Calculated properties

r2SCAN+U run on CsCeMnO3 in Cmcm finished: avg. Bader vol. (Cs) = 36.6 Å³, avg. Bader vol. (Ce) = 19.0 Å³, avg. Bader vol. (Mn) = 11.9 Å³, avg. Bader vol. (O) = 18.1 Å³
r2SCAN+U+rVV10 run on MnNpBr₅ in No. 15 finished: electron density-of-states effective mass = 15 mₑ, 300 K effective density of conduction-band states N_C = 1.5e+21 cm^-3, CB1–CB2 separation within the CBM spin channel = 0.00 eV, opposite-spin CB edge relative to the overall CB minimum = 0.78 eV, hole effective mass = 2.5 mₑ, effective hole mass for density of states calculations = 2.7 mₑ
DFT-r2SCAN run on Hg3O(AsO4) in P21/c finished: avg. Bader vol. (Hg) = 21.8 Å³, avg. Bader vol. (As) = 7.7 Å³, avg. Bader vol. (O) = 14.0 Å³
r2SCAN+rVV10 with HSE06 band edges run on Zn₃TeSe₂ in No. 9, interstitial selenium finished: zero-phonon line for electron capture in charge state +1 = 1.97 eV, d_FC (electron capture, initial charge state +1) = 0.21 eV, mean phonon energy E_ph for capture of an electron by the +1 charge state = 21 meV, Huang–Rhys factor (lower bound) for electron capture in the +1 charge state = 10.1, classical electron capture barrier for charge state +1 = 3.68 eV, emission peak energy for radiative electron capture in charge state +1 = 1.76 eV